First-principles data

HfTaO3N (P21) was studied in r2SCAN meta-GGA, where its unit cell volume (12 atoms) equals 133.8 Å³ and its volume per atom equals 11.15 Å³.

Al1 Ba1 Ca1 Cu1 (R3m) was studied in r2SCAN+rVV10, where its unit cell volume (hexagonal axes) equals 392.5 Å³ and its number of atoms in the cell equals 12.

Within r2SCAN meta-GGA, Ge1 Si4 Th2 Y1 (Amm2) is found to have a unit cell volume (16 atoms) of 346.7 Å³.

Cu1 Ga2 Te4 (P$\bar{4}$2m) was studied in PET-MAD-S 1.6 (machine-learned potential), where its unit cell volume equals 206.7 Å³ and its number of atoms in the cell equals 7.

Mg1 O2 (Fm$\bar{3}$m) was studied in DFT (PBE), where its unit cell volume (12 atoms) equals 122.4 Å³.

Within r2SCAN meta-GGA, In1 Ru2 Y3 (P4/mmm) is found to have a unit cell volume of 131.6 Å³, a number of formula units Z of 1 and a volume per atom of 21.93 Å³.

Within r2SCAN meta-GGA, NiAl6Si2 (P-62m) is found to have a unit cell volume (Z = 1) of 136.8 Å³.

Within rev-vdW-DF2, Pt3 Se4 Te2 (P3m1) is found to have a unit cell volume (9 atoms) of 197.3 Å³.

Pb2AsVO6 (Pmm2) was studied in DFT (PBE), where its unit cell volume equals 149.9 Å³ and its number of formula units Z equals 1.

Within r2SCAN+rVV10, Sr2Mg2As3 (C2/m) is found to have a unit cell volume (Z = 4) of 720.2 Å³ and a volume per atom of 25.72 Å³.

Within r2SCAN meta-GGA, Ge5 Si1 Ta1 Ti2 (C2) is found to have a unit cell volume of 279.6 Å³ and a number of atoms in the cell of 18.

Within r2SCAN meta-GGA, Ti5Sn2 (R-3m) is found to have a unit cell volume (hexagonal axes, 21 atoms) of 387.9 Å³ and a volume per atom of 18.47 Å³.

orthorhombic perovskite CaZrO$_{3}$ was studied in rigid-ion Morse (force field), where its unit cell volume equals 258.4 Å³ and its number of atoms in the cell equals 20.

Ge1 O4 Sn1 (I4$_{1}$md) was studied in r2SCAN meta-GGA, where its unit cell volume equals 257.1 Å³ and its number of atoms in the cell equals 24.

Within r2SCAN+rVV10, Na2Te (P63/mmc) is found to have a unit cell volume of 161.5 Å³ and a number of atoms in the cell of 6.

Within r2SCAN meta-GGA, Al2 Sb1 Tm5 (Fmmm) is found to have a unit cell volume of 1621 Å³ and a number of formula units Z of 8.